First-principles data

Crystal, Space group, Theory, Remark, Magnetic moment [μB per atom]
Cu1 Fe2 O12 P3, R-3c, r²SCAN+U, -, 0.00
Cu1 Pt2 Sn1, P4/mmm, r2SCAN, -, 0.00
Fe1 Pt8, P-1, r2SCAN, -, 0.64
TiTaSb, I4/mmm, LDA, -, 0.00
As1 Mg1 Nb7 O32 V7, P1, r²SCAN+U, the magnetic order is undecided, 0.10
Br4 In1 Mn1 Na1, P21/m, r²SCAN+U+rVV10, -, 0.00
α-strontium metagermanate, -, r²SCAN+rVV10, -, 0.00
fluorite neptunia, -, r2SCAN, -, 1.00